DFT results

With r2SCAN+rVV10, we obtain for Si0.441N0.559:H glass (32 at.% H, 2.522 g/cc) (remark: a learned potential made the glass) a modulus of elasticity of 144 GPa, an average bond distance of 1.752 Å, a per-atom formation energy of -0.705 eV per atom and a P of 3.3 GPa. Calculations on amorphous N49Si46B5 at 2.811 g/cm³ with r2SCAN+rVV10 (remark: a learned potential made the glass) yield a modulus of elasticity of 223 GPa, a mean coordination number ⟨r⟩ of 3.57, an average bond distance of 1.836 Å, a per-atom formation energy of -0.819 eV per atom and a P of -3.0 GPa. Calculations on amorphous Si57H17C15N11 at 2.375 g/cm³ with r2SCAN+rVV10 (remark: a learned potential made the glass) yield a modulus of elasticity of 136.470 GPa, an average bond distance of 2.061 Å, a per-atom formation energy of -0.035 eV per atom and a P of -0.303 GPa.